| Formula | Symmetry | Theory | Spectral width of the indefinite-permittivity range [eV] | Mean imaginary part of the interband dielectric function from 800 to 2500 nm |
|---|---|---|---|---|
| Ta3Nb2Ru | Imma, no. 74 | DFT (r2SCAN) | 0.00 | 41 |